| compound | functional | remark | result | measured |
|---|---|---|---|---|
| Cr/AlN (10-10) metal-semiconductor junction | r2SCAN with HSE06 band edges | this method failed its lab check | Schottky barrier to the conduction band 2.43 eV; Schottky barrier to the valence band 3.18 eV | - |
| Ni (111) coating on CeO2 (111) (fluorite type) | r2SCAN+rVV10 with HSE06 band edges | - | Schottky barrier to the conduction band 0.814 eV | - |
| Fm-3m Ni(100) on P42/nmc HfO2(001) | r2SCAN+rVV10 with HSE06 band edges | this method failed a lab check: a barrier's change between two metals on one substrate | Schottky barrier to the conduction band 1.76 eV; Schottky barrier to the valence band 4.54 eV | Ni on HfO2: Schottky barrier for electrons = 3.4 eV (ALD film on (100) Si, internal photoemission) |
| TiS2–1L-phosphorene interface | r2SCAN+rVV10 with HSE06 band edges | this method failed a lab check: a barrier's change between two contacts, against spectra | Schottky barrier to the conduction band 1.30 eV; Schottky barrier to the valence band 0.222 eV | - |
| Fe/c-BN (001) metal-semiconductor junction | r2SCAN with HSE06 band edges | this method failed its lab check | Schottky barrier to the conduction band 4.14 eV; Schottky barrier to the valence band 1.64 eV | - |
| Ru(0001) on BaSO4(100) (baryte structure) | r2SCAN+rVV10 with HSE06 band edges | - | Schottky barrier to the conduction band 3.23 eV | - |
| In (101) coating on Si-terminated La2SiO5 (010) (X1 oxyorthosilicate type) | r2SCAN+rVV10 with HSE06 band edges | - | Schottky barrier to the conduction band 1.94 eV | - |
| cubic ScSb (100)/cubic NaBr (100) contact, fit 2 | r2SCAN+rVV10 with HSE06 band edges | this method failed a lab check: a barrier's change between two metals on one substrate | Schottky barrier to the conduction band 2.16 eV; Schottky barrier to the valence band 3.17 eV | - |
| Al (111) coating on Ta2O5 (111) (B-type pentoxide type) | r2SCAN+rVV10 with HSE06 band edges | - | Schottky barrier to the conduction band 0.60 eV | - |
| marcasite-type NiSb2 (101)/rhombohedral CuAlO2 (01-12) contact | r2SCAN+rVV10 with HSE06 band edges | this method failed a lab check: a barrier's change between two metals on one substrate | Schottky barrier to the conduction band 2.07 eV; Schottky barrier to the valence band 1.43 eV | - |
| tetragonal Sn (110)/trigonal PtS2 (0001) contact | r2SCAN+rVV10 with HSE06 band edges | this method failed a lab check: a barrier's change between two metals on one substrate | Schottky barrier to the conduction band 0.57 eV; Schottky barrier to the valence band 0.63 eV | - |
| rock-salt NbN (100)/monoclinic NdSe2 (100) contact | r2SCAN+rVV10 with HSE06 band edges | this method failed a lab check: a barrier's change between two metals on one substrate; 4f levels left out | Schottky barrier to the conduction band -0.15 eV; Schottky barrier to the valence band 0.60 eV | - |